Simulation summary

Pt3C [C2/m] by r2SCAN -> cell volume V 1315 Å³, number of atoms in the cell 96
BiSb3Se3Te3 [Cm] by MACE-MPA-0+D3(BJ) (machine-learned potential) -> unit cell volume 591.0 Å³, number of atoms in the cell 20
SrCaSn2O6 [P4/mmm] by SevenNet-l3i5+D3(BJ) (machine-learned potential) -> unit cell volume 134.2 Å³, number of formula units Z 1
alpha-Ta5Si3 by LDA -> cell volume (Z = 4) 493.3 Å³, volume per atom 15.41 Å³
ThIrBr [P4/nmm] by r²SCAN+rVV10 -> cell volume (Z = 2) 149.6 Å³, volume per atom 24.93 Å³
MgIn10Se10S6 [R3m] by r2SCAN -> unit cell volume (hexagonal axes) 2100 Å³, number of formula units Z 3, volume per atom 25.92 Å³
In2Ni2BiSb [P-4m2] by HSEsol -> unit-cell volume (Z = 1) 120.1 Å³, volume per atom 20.02 Å³
Sc2PS [P4/mmm] by PET-OMAD-S (machine-learned potential) -> conventional cell volume (Z = 1) 70.24 Å³
MgNiPtAl [F-43m] by r2SCAN -> unit cell volume 220.0 Å³, number of atoms in the cell 16
K2AgTaS4 [Fddd] by r2SCAN -> unit-cell volume (64 atoms) 1796 Å³
LiNbFeSi [F-43m] by r2SCAN -> cell volume (Z = 4) 193.9 Å³, volume per atom 12.12 Å³
Hf2GaSb3 [P-4m2] by r²SCAN+rVV10 -> conventional cell volume 131.1 Å³, number of atoms in the cell 6
MgTiO3 [C2/m] by r2SCAN -> unit cell volume 229.8 Å³, number of atoms in the cell 20, volume per atom 11.49 Å³
LiBF4 [I-42m] by r2SCAN -> unit cell volume 123.7 Å³, number of formula units Z 2, volume per atom 10.31 Å³
K2YO6I [Fm-3m] by BLYP -> unit cell volume 592.7 Å³, number of atoms in the cell 40, volume per atom 14.82 Å³
Ag2HgI4 [P21] by r2SCAN -> unit-cell volume 536.5 Å³, number of atoms in the cell 14